## MoRu2Al, slab model of the (110) surface, with a thickness of about 8 Å
HSE06 results
theoretical band gap: 0.00 eV

## RaHg2F8 in #97
r2SCAN results
theoretical band gap: 1.04 eV

## ScAlN2 in P3m1
HSE06 results
theoretical band gap: 4.12 eV

## AsO in P21/c
HSE06 results
theoretical band gap: 1.10 eV

## FrNiO2 in #12
HSE06 results
theoretical band gap: 3.07 eV

## ordered Hf0.5Zr0.5Se2 in #10
r2SCAN+rVV10 results
theoretical band gap: 0.67 eV

## HfZrSnS6 in #8
LDA results
theoretical band gap: 0.58 eV

## MgFeVMo3O14 in #4
HSE06 results
theoretical band gap: 3.71 eV